{"compound": "KZnBe3F9", "space_group": "P-6c2", "method": "DFT (r2SCAN)", "remark": "signs depend on the cell's orientation", "NLO coefficient d22 [pm/V]": 0.06}
{"compound": "Ti3Cu4Ge4", "space_group": "Immm", "method": "DFT (r2SCAN)", "plasma frequency [eV]": 2.66, "rms electron group velocity at EF [×10⁵ m/s]": 3.27, "ρ0λ product [×10⁻¹⁶ Ω m²]": 25.5, "ħω_p,min [eV]": 2.34, "largest principal value of ωp [eV]": 3.05, "ρλ product along the best axis [×10⁻¹⁶ Ω m²]": 19.9}
{"compound": "Al2Te2Se", "space_group": "Imm2", "method": "DFT (r2SCAN)", "ΔEf [eV/atom]": -0.69}
{"compound": "(HBr)2(Se2Br2)", "space_group": "P1", "method": "r²SCAN+rVV10 shifted to the HSE06 gap", "theoretical absorption onset relative to the band gap [eV]": 0.03, "E_onset (direct absorption, α = 10/μm) [eV]": 2.24, "α at 589 nm (direct transitions only) [per μm]": 0.00, "theoretical maximum power conversion efficiency of a 0.5 μm thick solar cell from direct absorption [%]": 18.0}